Calculated properties

tetragonal Mg₄VO₅ (110) surface [I4/m], outermost layer MgO, subsurface MgO and VO, from the bulk band edges | HSE06 hybrid DFT | surface ionization energy 3.2 eV
orthorhombic Sc₆NiGa₅ [Cmmm] | r2SCAN meta-GGA (remark: metallic, and in good metals electrons carry most of the heat) | ratio of bulk modulus to shear modulus 2.11 | longitudinal elastic wave velocity (vl) 5.30 km s⁻¹ | shear wave velocity 2.85 km s⁻¹ | average speed of sound 3.19 km s⁻¹ | ΘD 361 K | κL,min 0.89 W m-1 K-1
trigonal SrZn₂As₂ [P3̄m1] | r2SCAN meta-GGA | Fröhlich coupling constant α for electrons 0.427 | electron polaron binding energy 11 meV | electron-polaron mass m_pol 0.19 mₑ | hole Fröhlich parameter αh 0.480 | polaronic binding energy of a hole 13 meV | hole-polaron mass m_pol 0.33 mₑ
Ba4Ag8SnBiAs6 [I-42m] | GAM | heat of formation -0.2 eV per atom
La6Au2O [P21/c] | r2SCAN meta-GGA | O 2p orbital occupancy per atom 4.8 | oxygen 2p band centre (filled states only, Fermi level at zero) -5.11 eV
4H-silicon carbide, carbon-fluorine pair (C_Si–Fᵢ) | HSE06 hybrid DFT (remark: C_Si–F_i can rearrange into a lower defect) | total magnetic moment in charge state -1 0 Bohr magnetons
orthorhombic K₂IrCl₅·H₂O [Pnma] | r2SCAN meta-GGA | electron density-of-states effective mass 0.95 mₑ | NC (300 K) 2.3e+19 per cm³ | energy of the next conduction band above the lowest one 0.13 eV | mh* 6.1 mₑ | mdh* 11 mₑ | effective DOS Nv (T = 300 K) 9.2e+20 per cm³
Be2SeS [I-42d], interstitial H | DD-RSH-CAM | charge-state transition level (+/−) referenced to the VBM 2.26 eV | charge-state transition level (+/−) under the CBM 1.95 eV
cubic sodium hexafluoroantimonate (NaSbF₆) [Fm3̄m], conduction electrons | r²SCAN + spin-orbit coupling | Seebeck coefficient α for a doping density of 1e+18/cm³ at 300 K -477 uV/K | Seebeck coefficient α for a doping density of 1e+19/cm³ at 300 K -282 uV/K | Seebeck coefficient α for a doping density of 1e+20/cm³ at 300 K -112 uV/K | Seebeck coefficient α for a doping density of 1e+21/cm³ at 300 K -28 uV/K
monoclinic K₂Tl₂Se₂S [C2/m] | r²SCAN shifted to the HSE06 gap + spin-orbit coupling | ideal solar cell efficiency for a 0.5 μm thick absorber with direct absorption only 10.8 %
tetragonal SrAg₃Au [I4mm] | r2SCAN meta-GGA | heat of formation -0.3 eV per atom
YScO3 [P63cm], F on O's site, site 6c at 0.36 0 0.44, in the growth that favours it most | r²SCAN with HSE06 band edges (remark: further charges may be stable) | formation energy with the Fermi level at midgap -1.91 eV
orthorhombic BaRhAs₂ [Fmm2] | r2SCAN meta-GGA | Bader partial charge averaged over Ba sites 1.27 e | Bader partial charge averaged over Rh sites -0.25 e | Bader partial charge averaged over As sites -0.51 e
Hf3NbCN3 [P4/mmm] | DFT (PBEsol) | lowest optical phonon frequency at Γ (imaginary shown as negative) 104.8 cm⁻¹ | phonon contribution to the basal-plane electrical resistivity at 300 K 15.23 μΩ-cm | phonon resistivity ρph parallel to c at T = 300 K 24.99 μΩ-cm | total EPC strength λ 0.817 | conduction-electron mean free path at 300 K 4.426 nm
rhombohedral sodium beta-alumina (NaAl₁₁O₁₇) [R3m] | r2SCAN meta-GGA | valence-band hole effective mass within the ab plane 17 mₑ | hole effective mass along the c axis 24 mₑ
hexagonal Zr₅PdBi₃ [P6₃/mcm] | r2SCAN meta-GGA | real dielectric function ε1(633 nm) 2.1 | Im(ε) at 633 nm 18